Simulation summary

compound, symmetry, theory, result
trigonal AuCu5CsP2, P3m1, DFT-r2SCAN, unit cell volume 157.6 Å³; number of atoms in the cell 9
orthorhombic Ir5Si3, Cmmm, PET-OMat-S (machine-learned potential), conventional cell volume (Z = 2) 219.6 Å³
orthorhombic Pb4SrSe5, Immm, PET-OMAD-S (machine-learned potential), cell volume V 575.8 Å³; number of atoms in the cell 20
CsCl-type InRh, Pm-3m, DFT-PBEsol, volume of the conventional unit cell (2 atoms) 32.43 Å³